## O-La-Al glass (20 at.% La and 20 at.% Al, balance O), Y_La, site-averaged
HSE results
remark: this method missed its lab check; a learned potential made the glass; only 2 of 6 sites gave a value
vertical level above valence band (charge +1 to 0): 1.95 eV
vertical level below conduction band (charge +1 to 0): 3.34 eV

## O-Al-Mg glass (28.6 at.% Al and 14.3 at.% Mg, balance O), Cl_i, site-averaged
HSE results
remark: this method missed its lab check; a learned potential made the glass
vertical level above valence band (charge 0 to -1): 3.59 eV
vertical level below conduction band (charge 0 to -1): 1.63 eV